First-principles data

Crystal; Symmetry; Theory; Remark; Result
Hf2InFeO6; Pc, no. 7; r2SCAN+U; -; "unit cell volume (80 atoms) 1073 Å³; volume per atom 13.41 Å³"
LiAs3O8; C2/m, no. 12; DFT (PBEsol); -; unit cell volume (Z = 2) 287.4 Å³
zirconium orthogermanate; I-4m2, no. 119; DFT (PBEsol); -; "unit cell volume (Z = 2) 148.9 Å³; volume per atom 12.41 Å³"
MoWCd2N4; P-6m2, no. 187; DFT (r2SCAN); -; "unit cell volume 91.19 Å³; number of atoms in the cell 8; volume per atom 11.40 Å³"
Mo2WS3Te3; Cm, no. 8; r2SCAN+rVV10; -; "unit cell volume (Z = 2) 386.8 Å³; volume per atom 21.49 Å³"
HfGeSi; F222; PET-OMat-S (machine-learned potential); -; "unit cell volume 410.0 Å³; number of formula units Z 8; volume per atom 17.09 Å³"
Ga4CuPd3La2; P-4m2, no. 115; PET-OMAD-S (machine-learned potential); doubtful: it relaxed to a cell whose proportions differ from the given one's by over 8%; "unit cell volume (Z = 1) 188.8 Å³; volume per atom 18.88 Å³"
Au8TiTa; Cmmm, no. 65; hybrid DFT (HSE06); -; "unit cell volume 347.3 Å³; number of formula units Z 2"
Ho2CF2; P-3m1; DFT (PBEsol); -; "unit cell volume 71.88 Å³; number of atoms in the cell 5; volume per atom 14.38 Å³"
W2ZrN3; I4/mmm, no. 139; MACE-MPA-0 (machine-learned potential); -; "unit cell volume (12 atoms) 134.6 Å³; volume per atom 11.22 Å³"
AlSc2As3; P-6m2, no. 187; DFT (PBEsol); -; unit cell volume (Z = 1) 118.5 Å³
monoclinic double perovskite TaDySr2O6; -; DFT (r2SCAN); -; "unit cell volume 281.8 Å³; number of atoms in the cell 20"
ZnLa3Cl3; Pm-3m, no. 221; r2SCAN+rVV10; -; "unit cell volume (7 atoms) 208.4 Å³; volume per atom 29.77 Å³"
ordered Zr0.75Ti0.25S2; Pmm2, no. 25; MACE-MPA-0 (machine-learned potential); -; "unit cell volume 298.6 Å³; number of atoms in the cell 12"
V2Ga5Al; P4/mmm; DFT (r2SCAN); -; "unit cell volume 114.5 Å³; number of formula units Z 1"
Sc2EuSe4; Pnma, no. 62; PBE+U; -; "unit cell volume 697.2 Å³; number of formula units Z 4"
Al4Co3; Cm, no. 8; DFT (PBE); -; "unit cell volume (Z = 2) 183.0 Å³; volume per atom 13.07 Å³"
MoCa2SrO6; R3, no. 146; DFT (r2SCAN); -; unit cell volume (hexagonal axes, Z = 3) 409.5 Å³
cubic Laves phase LaAl2; Fd-3m; DFT (PBEsol); -; "unit cell volume 523.7 Å³; number of atoms in the cell 24; volume per atom 21.82 Å³"
cubic perovskite barium metasilicate; Pm-3m, no. 221; DFT (r2SCAN); -; "unit cell volume 54.46 Å³; number of formula units Z 1"
CaSrBa2Se4; P2/m, no. 10; DFT (r2SCAN); -; unit cell volume (8 atoms) 259.8 Å³
InNb; P4/nmm, no. 129; DFT (r2SCAN); -; "unit cell volume (Z = 2) 80.92 Å³; volume per atom 20.23 Å³"
TlSi2Te; P-3m1; DFT (PBE); -; "unit cell volume 229.8 Å³; number of atoms in the cell 8"
hexagonal FeGe; P6/mmm; DFT (r2SCAN); -; "unit cell volume 88.02 Å³; number of formula units Z 3"